DFT results

Gd4W4SiO20 (space group I4_1/a) / r²SCAN, with HSE06's ε∞ / ε_s 14.7
La3WO6Cl3 (space group P6_3/m) / r²SCAN / ε_s 17.1